[r²SCAN] Ca2AlSn [P21/m, #11]: average Ca Bader charge = 1.36 e, average Al Bader charge = -0.58 e, average Sn Bader charge = -2.14 e
[r2SCAN+rVV10] La4As2PSe [P2/m, #10]: average La Bader charge = 1.66 e, average As Bader charge = -1.72 e, average P Bader charge = -1.79 e, average Se Bader charge = -1.40 e